- CaLaPtCu [P3m1]: DFT (LDA) volume of the conventional unit cell (Z = 1) 94.53 Å³, volume per atom 23.63 Å³
- C₂MoTa [C2/m]: DFT-PBE unit-cell volume (Z = 6) 260.4 Å³
- Zr3TaSn2 [P-3m1]: DFT-PBEsol volume of the conventional unit cell 123.9 Å³, number of atoms in the cell 6
- Cl₁₀Se₂Sr₇ [C2/m]: DFT-PBE cell volume (38 atoms) 1242 Å³
- γ-CuMoO₄ [P-1]: r²SCAN+U unit-cell volume 460.4 Å³, number of formula units Z 6
- ordered W₀.₅Mo₀.₅O₃ [Pmm2]: PET-OMat-S (machine-learned potential) volume of the unit cell (8 atoms) 114.6 Å³
- SiGe [P3m1]: Tersoff (force field) unit cell volume (6 atoms) 127.6 Å³
- B₃N₂Sb [P-6m2]: r²SCAN+rVV10 unit cell volume (12 atoms) 172.2 Å³, volume per atom 14.35 Å³